Simulation summary

At the r2SCAN level, BaPbTi2O6 (Pmm2) (remark: doubtful) shows a hole mass (harmonic mean over directions) of 0.934 m_e.
At the SevenNet-l3i5 (machine-learned potential) level, double perovskite WCoBa2O6 shows an elastic constant C11 of 88.84 GPa, an elastic constant C12 of 138.7 GPa and an elastic constant C44 of 69.28 GPa.
According to r2SCAN, triclinic Li$_6$Pb$_2$O$_7$ (P$\bar{1}$) has an energy above hull of 16 meV/atom, a cohesive energy of 3.99 eV/atom, a density of 5.53 g/cm³ and a formation energy with spin-orbit coupling of -1.630 eV/atom.
According to r2SCAN, Na3PaF8 (I4/mmm) has a shear modulus of 24 GPa and a Young's modulus of 63 GPa.
According to r2SCAN, monoclinic Ba$_2$PdPtAu$_6$ (C2/m) has an interband ε2 (0.5 eV) of 25, an interband ε2 (0.75 eV) of 20, an interband ε2 (1 eV) of 13, an interband ε2 (1.25 eV) of 13, an interband ε2 (1.5 eV) of 15 and an interband ε2 (2 eV) of 18.
According to r2SCAN, the neutral V$_\text{Mn}$ defect in AlB2-type MnB$_2$ (P6/mmm) (under manganese-rich conditions) has a unrelaxed formation energy of 1.70 eV and a change of net moment of 4.6 μB.
At the r2SCAN level, orthorhombic CaAl$_2$Se$_2$S$_2$ (Cccm) shows a magnetic moment of 0.00 μB per atom.
According to r2SCAN+rVV10, monoclinic Hg$_2$As$_3$Br (C2/c) has an elastic constant (C46) of -9.5 GPa.
At the r2SCAN level, Gd3CmZr4O14 (R-3m) shows a field gradient Vzz (Gd) of -20.9 ×10²¹ V/m², a field gradient's asymmetry (Gd) of 0.04, a quadrupole coupling size (Gd) of 643 MHz and a highest NQR line (Gd) of 321 MHz.
At the r2SCAN+rVV10 level, orthorhombic CsRbAuAs (Ama2) shows an electron effective mass of 0.51 electron masses.
According to HSE06, orthorhombic Nb$_5$Ag (Cmmm) has a density of states within about 0.2 eV of the Fermi level of 0.726 states/eV per atom.
At the r2SCAN level, monoclinic Ca$_2$Mg$_3$Pt$_2$Ga (Cm) shows a field gradient Vzz (Ga) of 3.65 ×10²¹ V/m², a field gradient's asymmetry (Ga) of 0.78, a quadrupole coupling size (Ga) of 15.1 MHz and a highest NQR line (Ga) of 8.28 MHz.
At the HSE06 level, a randomly substituted solid solution of LaTi$_x$Sc$_{1-x}$O$_3$ (x = 0.25) (Pnma) shows a calculated band gap of 2.37 eV.
At the PBE0 level, Rh2O3 (R-3c) shows a static dielectric constant of 11.2.
According to r2SCAN+rVV10 with HSE06 band edges, the Ca$_\text{Y}$ defect in spinel Y$_2$MgSe$_4$ (remark: further charges may be stable) has a transition level above valence band (0/-1) of 0.31 eV and a transition level below conduction band (0/-1) of 1.86 eV.
At the r2SCAN+rVV10 level, cubic LiBeP (F$\bar{4}$3m) shows a magnetic moment of 0.00 μB per atom.
According to r2SCAN, orthorhombic Sc$_5$In$_2$Ga$_2$ (Cmce) has a states at the Fermi level of 0.78 per eV per atom.
At the r2SCAN level, hexagonal Hf$_3$Zr$_3$NiBi$_2$ (P$\bar{6}$2m) shows a field gradient Vzz (Bi) of 0.11 ×10²¹ V/m², a field gradient's asymmetry (Bi) of 0.00, a quadrupole coupling size (Bi) of 1.08 MHz and a highest NQR line (Bi) of 0.180 MHz.
According to r2SCAN+U, monoclinic Fe$_5$O$_2$F$_8$ (P2$_1$/c) has a magnetisation of 0.13 T.
According to r2SCAN+U, AgCoF4 (Cmmm) has an electron effective mass of 5.60 electron masses.
According to r2SCAN+rVV10, a randomly substituted solid solution of Pb$_x$Ag$_{1-x}$Te (x = 0.867) (Fm$\bar{3}$m) has a volume of 32.8 Å³ per atom.
According to PBEsol, NiCu2Al4 (Cmmm) has a volume of 13.6 Å³ per atom.
At the RS-DDH level, Sr2AlTaO6 (P4/mmm) (started as P4/mmm (form 1)) shows a calculated smallest direct gap of 4.976 eV.
At the HSE06 level, the Ca$_\text{Ge}$ defect in triclinic CaGe$_2$O$_5$ (P$\bar{1}$) (Wyckoff position 1a (0, 0, 0)) shows a transition level above valence band (+1/-1) of 0.56 eV, a transition level below conduction band (+1/-1) of 4.06 eV, a transition level above valence band (-1/-2) of 1.66 eV and a transition level below conduction band (-1/-2) of 2.96 eV.
At the r2SCAN+U level, YIG (Y$_3$Fe$_5$O$_{12}$) shows a field gradient Vzz (Y) of 4.03 ×10²¹ V/m², a field gradient's asymmetry (Y) of 0.57, a field gradient Vzz (O) of 3.03 ×10²¹ V/m², a field gradient's asymmetry (O) of 0.72, a quadrupole coupling size (O) of 1.88 MHz and a highest NQR line (O) of 0.520 MHz.
At the r2SCAN level, orthorhombic CsPbBr$_3$ shows a r2SCAN gap without the coupling of 2.36 eV.
At the r2SCAN+rVV10 level, hexagonal EuIn$_2$P$_2$ (P6$_3$/mmc) shows an absorption of a small sphere in water (400 to 700 nm) of 3.5 μm²/μm³ and an absorption of a small sphere in water (700 to 1350 nm) of 3.0 μm²/μm³.
According to r2SCAN+rVV10, hexagonal Sr (0001) covered by cubic TiC (100) has a work of separation of 1.52 J/m², a shortest distance across of 2.66 Å and a contact potential of 1.81 eV.
According to r2SCAN, stannite-type Cu$_2$FeSnSe$_4$ has an electrons per atom (filled shells, Cu 3d) of 9.8, a band centre from the valence band top (filled shells, Cu 3d) of -2.02 eV, an electrons per atom (filled shells, Fe 3d) of 6.4, a band centre from the valence band top (filled shells, Fe 3d) of -3.18 eV, an electrons per atom (filled shells, Sn 5s) of 1.4 and a band centre from the valence band top (filled shells, Sn 5s) of -8.23 eV.
According to r2SCAN, tetragonal BaTb$_2$PdO$_5$ (P4/mbm) has a nearest neighbours (Pd–O) of 2.00 Å, a nearest neighbours (Tb–O) of 2.23 Å and a nearest neighbours (Ba–O) of 2.93 Å.
According to HSE06, Li4TlF7 (F-43m) has a calculated band gap of 5.81 eV.
At the r2SCAN level, tetragonal Mn$_4$N$_3$ (I4/mmm) shows a magnetisation of 0.13 T and a spin polarisation at Fermi level of 47 %.